Formula & Space group & Functional & Result \\
\hline
PrRuSi2 & P21/m & r2SCAN & elastic constant C$_{11}$ 244 GPa; elastic constant C$_{12}$ 106 GPa; elastic constant C$_{13}$ 71.5 GPa; elastic constant C$_{22}$ 177 GPa; elastic constant C$_{23}$ 84.1 GPa; elastic constant C$_{33}$ 243 GPa \\
MgCd2Te3 & Cc & r²SCAN+rVV10 and r²SCAN & elastic constant C$_{44}$ 11.5 GPa; elastic constant C$_{55}$ 11.5 GPa; elastic constant C$_{66}$ 15.2 GPa; elastic constant C$_{15}$ 5.2 GPa; elastic constant C$_{25}$ -5.3 GPa; elastic constant C$_{35}$ -0.1 GPa \\
Ag$_{3}$SI & R3 & r2SCAN & elastic constant C$_{15}$ 0.0 GPa \\
VW2Al8 & C2/m & r2SCAN & elastic constant C$_{44}$ 134 GPa; elastic constant C$_{55}$ 106 GPa; elastic constant C$_{66}$ 136 GPa; elastic constant C$_{25}$ -11.5 GPa; elastic constant C$_{35}$ -14.0 GPa \\
La$_{2}$CoO$_{5}$ & P1 & r²SCAN+U & elastic constant C$_{24}$ 0.1 GPa; elastic constant C$_{25}$ -0.6 GPa; elastic constant C$_{26}$ -1.9 GPa; elastic constant C$_{34}$ -0.1 GPa; elastic constant C$_{35}$ -2.8 GPa; elastic constant C$_{36}$ -0.6 GPa \\
Sc5P2 & P-1 & r2SCAN & elastic constant C$_{24}$ 1.5 GPa; elastic constant C$_{25}$ -2.5 GPa; elastic constant C$_{26}$ -1.3 GPa; elastic constant C$_{34}$ -10.2 GPa; elastic constant C$_{35}$ 13.9 GPa; elastic constant C$_{36}$ -0.2 GPa \\
CaZnSi2N4 & I-4 & r2SCAN & elastic constant C$_{16}$ 3.1 GPa \\
WMo$_{2}$ & P$\bar{3}$m1 & r2SCAN & elastic constant C$_{11}$ 466 GPa; elastic constant C$_{12}$ 192 GPa; elastic constant C$_{13}$ 208 GPa; elastic constant C$_{33}$ 451 GPa; elastic constant C$_{44}$ 153 GPa; elastic constant C$_{14}$ 24.0 GPa \\
CdSb2 & Pna21 & r²SCAN+rVV10 and r²SCAN & elastic constant C$_{11}$ 59.9 GPa; elastic constant C$_{12}$ 30.8 GPa; elastic constant C$_{13}$ 29.8 GPa; elastic constant C$_{22}$ 56.0 GPa; elastic constant C$_{23}$ 33.4 GPa; elastic constant C$_{33}$ 56.7 GPa \\
Ti$_{3}$Ru$_{4}$In & R$\bar{3}$m & r2SCAN & elastic constant C$_{11}$ 341 GPa; elastic constant C$_{12}$ 155 GPa; elastic constant C$_{13}$ 159 GPa; elastic constant C$_{33}$ 322 GPa; elastic constant C$_{44}$ 109 GPa; elastic constant C$_{14}$ 8.6 GPa \\
Ga4SnO8 & C2/m & r2SCAN & elastic constant C$_{44}$ 55.3 GPa; elastic constant C$_{55}$ 62.9 GPa; elastic constant C$_{66}$ 98.6 GPa; elastic constant C$_{15}$ -22.1 GPa; elastic constant C$_{25}$ -19.5 GPa; elastic constant C$_{35}$ -15.3 GPa \\
SrPdPt2O6 & Cmmm & r2SCAN & elastic constant C$_{11}$ 366 GPa; elastic constant C$_{12}$ 174 GPa; elastic constant C$_{13}$ 100 GPa; elastic constant C$_{22}$ 303 GPa; elastic constant C$_{23}$ 129 GPa; elastic constant C$_{33}$ 291 GPa \\